| crystal | space group | system | theory | remark | result |
|---|---|---|---|---|---|
| ZnSnSbAs | Cc | - | r2SCAN+rVV10 | - | rms atomic displacement of zinc per Cartesian direction at 298 K 0.120 Å; rms atomic displacement of tin per Cartesian direction at 298 K 0.105 Å; rms atomic displacement of antimony per Cartesian direction at 298 K 0.105 Å; rms atomic displacement of arsenic per Cartesian direction at 298 K 0.103 Å |
| BeZnTe2 | Pmc21 | - | PET-MAD-S 1.6 (machine-learned potential) | - | ΔE_f -0.52 eV/atom |
| GdPdTl | P-62m | - | r2SCAN | - | interband contribution to ε_2 at 3 eV 14; interband contribution to ε_2 at 5 eV 7.0 |
| NiRhO4 | I41md | - | r2SCAN+U | - | N_3d(E_F) of Ni in states/(eV·Ni atom) 0.32; N_4d(E_F) of Rh in states/(eV·Rh atom) 0.77; N_2p(E_F) of O in states/(eV·O atom) 0.42 |
| BaNd2Sc2O7 | P42/mnm | at 600 K | r2SCAN | - | intragrain lattice thermal conductivity along a for a grain size of 100 nm 2.0 W/m·K; lattice thermal conductivity along the b axis within a single 100 nm grain 2.0 W/m·K; lattice thermal conductivity along the c axis within a single 100 nm grain 1.8 W/m·K |
| SrFe2O4 | P21/m | at 600 K | r2SCAN+U | - | phonon thermal conductivity along the a axis 4.2 W/m·K; κ_L,b 3.9 W/m·K; lattice thermal conductivity along [001] 2.9 W/m·K |
| K2Ti2F4Br3Cl | I4mm | - | r2SCAN | - | spin polarisation in the vicinity of the Fermi level 99.64 %; maximum atom-resolved spin moment 0.793 μ_B; enthalpy of mixing ΔH_mix from the P4/mmm end members KTiF2Cl2 and KTiF2Br2 2.068 meV/atom |
| cubic perovskite RbZnF3 | Pm-3m | - | r2SCAN | - | lowest zone-centre optic mode frequency (negative when imaginary) 125.2 cm⁻¹; lattice thermal conductivity at 300 K, averaged over x, y and z 3.561 W/m·K; isotopically pure lattice thermal conductivity κ_pure at 300 K, averaged over x, y and z 3.584 W/m·K |
| AgBiS2 | R-3m | Ag self-interstitial | HSE06 | - | (+/0) donor level above the valence band 1.11 eV; (+/0) donor level below the conduction band 0.00 eV |
| PtAs | P-3m1 | - | r2SCAN | - | density of states at the Fermi level with spin-orbit coupling 0.37 per eV per atom |
| ZrNb3O6 | R-3 | at 600 K | r2SCAN | - | cubic force at classical thermal amplitudes (% of harmonic) 18; four-phonon scattering as a percentage of all scattering of heat-carrying phonons 5; percent of lattice heat conduction due to interband phonon tunneling 7 |
| EuSbO4 | P21/c | at 600 K | r2SCAN | - | cutoff frequency for 50% of the phonon heat transport in 100 nm grains 70 cm⁻¹; cutoff frequency for 90% of the phonon heat transport in 100 nm grains 297 cm⁻¹ |
| Zr4Ni2H9 | P-1 | - | r2SCAN | - | reflectivity at 450 nm 43 %; reflectivity at 550 nm 47 %; reflectivity at 633 nm 49 %; reflectivity at 650 nm 49 % |
| V2Ta3Nb2C7 | R3m | - | PET-OMAD-S (machine-learned potential) | - | mean atomic volume 10.4 Å³ per atom |
| orthorhombic PtSi(101)/hexagonal Mg3BN3(10-10) | - | - | r2SCAN+rVV10 | this method failed a lab check: work of separation | W_sep 1.64 J m-2 |
| Nb3Fe8Zn | R3m | - | r2SCAN with spin–orbit coupling | - | BH_max limit 258 kJ/m³; spin-only magnetisation 1.14 T |
| Sc2ZnP | Amm2 | - | r2SCAN | - | ⟨ε_2^inter⟩ (800–2500 nm) 23 |
| monoclinic AlNbO4 | C2/m | - | GW (G0W0 from r2SCAN) | - | calculated electronic band gap 5.93 eV |
| Ta2RhPd | I4/mmm | - | r2SCAN | - | CIELAB lightness L* 84; CIE a* -4; color parameter b* 9; CIELAB chroma 10 |
| Co65Nb6B29 metallic glass | - | - | r2SCAN | a learned potential made the glass | constant-volume specific heat (harmonic approximation, 500 K) 0.493 J/g·K; constant-volume specific heat (harmonic approximation, 600 K) 0.503 J/g·K |
| Ta2Pd3Se8 | Pbam | - | strained cells' stresses (r2SCAN) | - | longitudinal modulus C_L as entered in AMSET 48 GPa |
| Na3Tb2DyS6 | C2/m | - | r2SCAN | 4f levels left out | energy above the convex hull 0.0 meV/atom; theoretical density 4.51 g/cm3 |
| Be2Sn2As3P | C2 | - | r2SCANh | - | net magnetization 0.00 Bohr magnetons per atom |
| BaP4Te2 | Pnma | (100) surface, outermost layer Te, subsurface Ba | r2SCAN+rVV10 | - | azimuthally averaged tensile surface stress 0.4 N/m |